First-principles data

Calculations on C19H11NO2 (Pc) with r2SCAN+rVV10 yield a m_h* (∥ b) of 1.7 m₀, a hole effective mass m_h* at 28° from the (100) normal of 4.5 m₀ and an effective mass of holes in a direction inclined at 18° to [10−1] of 8.5 m₀.
With r2SCAN, we obtain for Na2YAcF8 (I-4m2) a hole eff. mass (ab plane) of 4.0 m₀ and an effective mass of holes in the c direction of 5.3 m₀.
With r2SCAN+rVV10, we obtain for K2MnTe2 (Ibam) an effective mass of holes in the c direction of 2.0 m₀, a hole eff. mass (a direction) of 11 m₀ and a m_h* (∥ b) of 13 m₀.
Calculations on KAgCeBr6 (P-31c) with r2SCAN+rVV10 yield a hole eff. mass (ab plane) of 12 m₀.
Calculations on AgO3Te (P2_1/m) with r2SCAN yield an effective mass of holes in a direction inclined at 4° to [10−1] of 2.0 m₀, an effective mass of holes in a direction inclined at 18° to [101] of 4.8 m₀ and a m_h* (∥ b) of 13 m₀.
Calculations on BiCd2K3O6 (C2/m) with r2SCAN yield a m* of holes at 6° from the a-axis of 2.2 m₀, a m_h* (∥ b) of 4.7 m₀ and a valence-band hole effective mass at an angle of 6° to the reciprocal axis c* of 7.8 m₀.
With r2SCAN, we obtain for RbCeVO5 (C2/c) an effective mass of holes in the c direction of 0.70 m₀, a m_h* (∥ b) of 16 m₀ and a hole effective mass along a* of 39 m₀.
Calculations on K3WO(SH)S3 (Pmn21) with r2SCAN+rVV10 yield a hole eff. mass (a direction) of 3.6 m₀, an effective mass of holes in the c direction of 5.8 m₀ and a m_h* (∥ b) of 13 m₀.
With r2SCAN, we obtain for AsBiCu2O6 (Pnma) a m_h* (∥ b) of 2.5 m₀, an effective mass of holes in the c direction of 4.4 m₀ and a hole eff. mass (a direction) of 6.9 m₀.
Calculations on Br6KLaSr (P-31c) with r2SCAN+rVV10 yield a hole eff. mass (ab plane) of 12 m₀ and an effective mass of holes in the c direction of 1.6 m₀.
Calculations on K3MoO6Sr2 (C2/m) with r2SCAN+U yield a m_h* (∥ b) of 41 m₀.
Calculations on CoPSe (P2_1/c) with r2SCAN yield a m* of holes at 13° from the a-axis of 0.28 m₀, a valence-band hole effective mass at an angle of 13° to the reciprocal axis c* of 0.33 m₀ and a m_h* (∥ b) of 0.90 m₀.